Simulation summary

[r2SCAN] PbTiP2O8 in C2/m: cell volume V = 314.8 Å³, number of formula units Z = 2, volume per atom = 13.12 Å³